Simulation summary

- tetragonal AgZn₂AlSe₄ (space group I4̄2m): r2SCAN + spin-orbit coupling undoped electrical conductivity over relaxation time at 900 K 0.00031 ×10¹⁸ per Ω m s
- orthorhombic Ba₂MgAsP (space group Cmc2₁): r2SCAN + spin-orbit coupling conductivity-to-relaxation-time ratio (undoped, a direction, 600 K) 3.1e-05 ×10¹⁸ per Ω m s, conductivity-to-relaxation-time ratio (undoped, a direction, 900 K) 0.0039 ×10¹⁸ per Ω m s, σ_b/τ (undoped, 600 K) 9.6e-06 ×10¹⁸ per Ω m s, σ_b/τ (undoped, 900 K) 0.0011 ×10¹⁸ per Ω m s, relaxation-time-normalized electrical conductivity of the undoped crystal parallel to the c axis at 600 K 1.1e-05 ×10¹⁸ per Ω m s, relaxation-time-normalized electrical conductivity of the undoped crystal parallel to the c axis at 900 K 0.0015 ×10¹⁸ per Ω m s
- NaCl-type lutetium bismuthide: HSE06 + spin-orbit coupling undoped electrical conductivity over relaxation time at room temperature 150 ×10¹⁸ per Ω m s, undoped electrical conductivity over relaxation time at 600 K 150 ×10¹⁸ per Ω m s, undoped electrical conductivity over relaxation time at 900 K 150 ×10¹⁸ per Ω m s
- rhombohedral As₂Te₂Se (space group R3̄m): HSE06 + spin-orbit coupling conductivity-to-relaxation-time ratio (undoped, a direction, 600 K) 0.021 ×10¹⁸ per Ω m s, conductivity-to-relaxation-time ratio (undoped, a direction, 900 K) 0.32 ×10¹⁸ per Ω m s, relaxation-time-normalized electrical conductivity of the undoped crystal parallel to the c axis at 600 K 0.0073 ×10¹⁸ per Ω m s, relaxation-time-normalized electrical conductivity of the undoped crystal parallel to the c axis at 900 K 0.12 ×10¹⁸ per Ω m s